Task: estimate the the RPA on a reaction (on r²SCAN's orbitals) result for TiP₂S₆ in Fdd2, orthorhombic.
Answer: energy required to release solid sulfur (RPA) 0.38 eV per S atom